CuYBaSe3 (Cmcm), F atom occupying a Se lattice site (F_Se), Wyckoff site 8f, x = 0, y = 0.36, z = 0.56, optimal growth conditions for forming this defect
functional: r²SCAN+rVV10 with HSE06 band edges
formation energy with Fermi level in mid gap: 1.56 eV

AuAgS (P21/m)
functional: r²SCAN + SOC
remark: The undoped crystal's own electrons and holes change the coefficient by 10 μV/K or more up to 10¹⁸ per cm³ at 600 K and up to 10¹⁹ at 900 K, and the second set's often at heavier doping and lower temperature too. Those values, of which some even have their sign reversed, hang on the gap, and on giving electrons and holes the same relaxation time. r2SCAN usually makes a gap too narrow. HSE06 gives these bands a gap of 0.75 eV
undoped conductivity over relaxation time (300 K): 0.0012 ×10¹⁸ per Ω m s
undoped conductivity over relaxation time (600 K): 0.12 ×10¹⁸ per Ω m s
undoped conductivity over relaxation time (900 K): 0.68 ×10¹⁸ per Ω m s

C18H13ClN2O2 (P-1)
functional: r²SCAN+rVV10
nearest neighbours (H–Cl): 2.04 Å

Rh2LiSi2 (P4/mbm)
functional: DFT-r2SCAN
interband ε2 (3 eV): 11
interband ε2 (5 eV): 6.6

C14H14OSe (P-1)
functional: r²SCAN+rVV10
electrons per atom (filled shells, Se 4p): 3.9
band centre from the valence band top (filled shells, Se 4p): -2.54 eV

AgBa6O2 (R-3)
functional: r²SCAN+rVV10
energy of formation: -1.14 eV per atom

Al2SbP (P-4m2), p-type carriers
functional: r²SCAN + SOC
remark: The undoped crystal's own electrons and holes change the coefficient by 10 μV/K or more up to 10¹⁸ per cm³ at 900 K, and the second set's often at heavier doping and lower temperature too. Those values hang on the gap, and on giving electrons and holes the same relaxation time. r2SCAN usually makes a gap too narrow. HSE06 gives these bands a gap of 1.05 eV
highest power factor over relaxation time (with a coefficient of at least 100 microvolt per K, 300 K): 5.7 ×10¹⁰ W/(m K² s)

GaZr2Ge (P21/m)
functional: DFT-r2SCAN
states at the Fermi level: 0.38 per eV per atom